Calculations on Ca2Al2SiGeO8F2 in C2 with DFT (r2SCAN) yield a ΔE$_f$ of -3.2 eV atom⁻¹. With DFT (r2SCAN), we obtain for Fe3Ga2Si3 in P-1 a ΔE$_f$ of -0.2 eV atom⁻¹. With DFT (r2SCAN), we obtain for ZnCa$_2$Si in Amm2, #38 a ΔE$_f$ of -0.4 eV atom⁻¹. Calculations on PuThBa$_2$O$_6$ in C2/m, #12 with r2SCAN+U yield a ΔE$_f$ of -3.5 eV atom⁻¹. Calculations on Ag$_3$V$_4$Ba$_3$ in C2/m, #12 with DFT (r2SCAN) yield a ΔE$_f$ of 0.1 eV atom⁻¹. Calculations on AlNi$_4$Y$_2$Ge$_3$ in P-4m2, #115 with hybrid DFT (HSE06) yield a ΔE$_f$ of -0.8 eV atom⁻¹. Calculations on Fe$_3$Ge$_2$ in P-6m2, #187 with DFT (r2SCAN) yield a ΔE$_f$ of 0.0 eV atom⁻¹. With r2SCAN+U, we obtain for MnGeO$_3$ in Pmma, #51 a ΔE$_f$ of -1.9 eV atom⁻¹. With DFT (r2SCAN), we obtain for double perovskite TaYbBa$_2$O$_6$ a ΔE$_f$ of -3.4 eV atom⁻¹. With DFT (r2SCAN), we obtain for Ga$_3$Zn$_3$Hf in R-3m, #166 a ΔE$_f$ of -0.2 eV atom⁻¹. With PET-OMat-S+D3(BJ) (machine-learned potential), we obtain for VCaI$_4$ in P2/m, #10 a ΔE$_f$ of -1.3 eV atom⁻¹. With r2SCAN+rVV10+SOC, we obtain for ScSeCl in Pmmn, #59 a ΔE$_f$ of -2.2 eV atom⁻¹. With DFT (r2SCAN), we obtain for Sc$_3$Lu$_2$O$_7$ in C2/m, #12 a ΔE$_f$ of -3.7 eV atom⁻¹. With DFT (PBEsol), we obtain for Cd6Se3Te2S in P31m a ΔE$_f$ of -0.5 eV atom⁻¹. Calculations on TaP$_4$S$_5$Cl$_5$ in P-1, #2 with r2SCAN+rVV10 yield a ΔE$_f$ of -0.8 eV atom⁻¹. Calculations on C$_{26}$H$_{36}$N$_2$O$_4$ in P-1, #2 with r2SCAN+rVV10 yield a ΔE$_f$ of -0.2 eV atom⁻¹.